First-principles data

Q: What does rigid-ion Morse (force field) give for trigonal MgZnO2 in #156 (ε_biax = -0.75% in the (0001) plane)?
A: The energy difference ΔE with respect to the unstrained lattice is 0.651 meV atom⁻¹ and the average in-plane normal stress (+ tensile, − compressive) is -1.211 GPa.

Task: estimate the PET-MAD-S 1.6 (machine-learned potential) result for C15 SrIr2 ((001) in-plane biaxial strain of +3%, no out-of-plane cell relaxation).
Answer: energy difference ΔE with respect to the unstrained lattice 30.95 meV atom⁻¹ and average in-plane normal stress (+ tensile, − compressive) 8.482 GPa

Q: What does SevenNet-0 (machine-learned potential) give for CaC2-type LaC2 (ε_biax = +1% in the (001) plane)?
A: The energy difference ΔE with respect to the unstrained lattice is 2.081 meV atom⁻¹ and the average in-plane normal stress (+ tensile, − compressive) is 1.905 GPa.

Task: estimate the DFT (r2SCAN) result for antifluorite Mg2Si (uniaxial strain ∥ [111]: +2.4%, transverse dimensions constant).
Answer: energy difference ΔE with respect to the unstrained lattice 4.555 meV atom⁻¹ and uniaxial stress (tension positive) 2.799 GPa